Compound; Space group; Functional; Remark; Result
InP5; Pmc21; r²SCAN + spin-orbit coupling; The undoped crystal's own electrons and holes change the coefficient by 10 μV/K or more up to 10¹⁸ per cm³ at 600 K and up to 10¹⁹ at 900 K, and the second set's often at heavier doping and lower temperature too. Those values hang on the gap, and on giving electrons and holes the same relaxation time. r2SCAN usually makes a gap too narrow. HSE06 gives these bands a gap of 0.90 eV; "relaxation-time-normalized electrical conductivity of the undoped crystal parallel to the c axis at 300 K 7.5e-06 ×10¹⁸ per Ω m s; relaxation-time-normalized electrical conductivity of the undoped crystal parallel to the c axis at 600 K 0.014 ×10¹⁸ per Ω m s; relaxation-time-normalized electrical conductivity of the undoped crystal parallel to the c axis at 900 K 0.24 ×10¹⁸ per Ω m s"
TiNb3Mo4 intermetallic; #47; DFT-r2SCAN; -; "unscreened free-carrier plasma energy ħω_p 7.00 eV; lowest bare plasma energy over all polarisations 6.26 eV; lowest plasmon excitation energy 11.03 eV; −ε1/ε2 at 633 nm 0.17; total solar absorptance of an opaque surface 31 %; light transmittance τv of a 10 nm layer 21 %"